First-principles data

Calculations on monoclinic IrCoCa3O6 (C2/c) with r²SCAN+U yield an elastic stiffness constant C46 of 6.4 GPa. With DFT-r2SCAN, we obtain for La2Mg4NiRh (Amm2) an elastic stiffness constant C11 of 74.2 GPa, an elastic stiffness constant C12 of 56.4 GPa, an elastic stiffness constant C13 of 34.3 GPa, an elastic stiffness constant C22 of 59.5 GPa, an elastic stiffness constant C23 of 39.6 GPa and an elastic stiffness constant C33 of 103 GPa.